Calculated properties

[Meep, on r2SCAN] cubic O₃SrTc, gap: own, wavelength: 365, period: 100, width: 30, height: 150: WGP ER (λ = 365 nm) = 3.4 dB, wire grid polarizer transmission (365 nm) = 83 %
[Meep, on PBEsol] C₄MoReW₂ (Amm2, orthorhombic), gap: HSE06, wavelength: 365, period: 100, width: 30, height: 150: WGP ER (λ = 365 nm) = 64.5 dB, wire grid polarizer transmission (365 nm) = 58 %
[Meep, on r2SCAN] hexagonal O₈U₃: WGP ER (λ = 365 nm) = 14.1 dB, wire grid polarizer transmission (365 nm) = 75 %
[an index that was given by hand] antifluorite Mg₂Si, gap: HSE06, wavelength: 365, period: 100, width: 30, height: 150 (remark: with an index that was given by hand): WGP ER (λ = 365 nm) = 37.3 dB, wire grid polarizer transmission (365 nm) = 72 %, refractive index n of the film at 365 nm = 2.51, imaginary part of the film's refractive index at 365 nm = 4.39
[Meep, on r2SCAN] C₃O₂Zr₆ (C2/m, monoclinic): WGP ER (λ = 365 nm) = 18.3 dB, wire grid polarizer transmission (365 nm) = 64 %
[Meep, on r2SCAN+rVV10 with the gap of HSE06] SSb₄Se₅ (P2₁/m, monoclinic): WGP ER (λ = 365 nm) = 48.4 dB, wire grid polarizer transmission (365 nm) = 60 %
[Meep, on r2SCAN with the gap of HSE06] PbSc₂SeTe₃ (Pnma, orthorhombic): WGP ER (λ = 365 nm) = 42.7 dB, wire grid polarizer transmission (365 nm) = 62 %
[Meep, on r2SCAN] CuPdO2 (Pmmm): WGP ER (λ = 365 nm) = 12.0 dB, wire grid polarizer transmission (365 nm) = 72 %
[Meep, on r2SCAN+U with the gap of HSE06] Ir₂O₆W (P321, trigonal): WGP ER (λ = 365 nm) = 29.3 dB, wire grid polarizer transmission (365 nm) = 65 %
[Meep, on r2SCAN+rVV10] Ir₂Ru (P6₃/mmc, hexagonal): WGP ER (λ = 365 nm) = 35.4 dB, wire grid polarizer transmission (365 nm) = 74 %
[Meep, on r2SCAN with the gap of HSE06] Hf4Ti2RhIr5Bi2Sb4 (P-4m2): WGP ER (λ = 365 nm) = 66.2 dB, wire grid polarizer transmission (365 nm) = 57 %